First-principles data

| Crystal | Space group | Functional | Result |
|---|---|---|---|
| Pt3Cu2Ga | Cmmm | DFT (r2SCAN) | hull distance 12 meV/atom; cohesive energy of the solid 5.02 eV/atom; density of states at the Fermi level 0.31 per eV per atom; bare electronic specific heat coefficient γ 4.38 mJ/(mol K²); calculated density 15.71 g cm⁻³; heat of formation with spin-orbit effects included -0.382 eV/atom |
| CsCl-type CdLu | Pm3̄m | DFT (r2SCAN) | hull distance 0.0 meV/atom; cohesive energy of the solid 3.02 eV/atom; density of states at the Fermi level 0.60 per eV per atom; bare electronic specific heat coefficient γ 2.84 mJ/(mol K²); calculated density 9.87 g cm⁻³ |
| tetragonal In₂NbTi | P4/mmm | PBEsol+DMFT | Sommerfeld constant 6.888 mJ/(mol K²) |
| Ni5Pd2Pt5 | C2/m | DFT (r2SCAN) | hull distance 50 meV/atom; cohesive energy of the solid 5.05 eV/atom; density of states at the Fermi level 1.05 per eV per atom; bare electronic specific heat coefficient γ 29.6 mJ/(mol K²); calculated density 15.19 g cm⁻³; heat of formation with spin-orbit effects included -0.058 eV/atom |